| Formula | Space group | System | Theory | Work function Φ [eV] |
|---|---|---|---|---|
| Al5Se8(100) | F-43m | - | r2SCAN | 5.86 |
| Ca3IrIn3Sn2(0001) | P-62m | terminated by Ca3Ir over In3Sn2 | r2SCAN | 2.86 |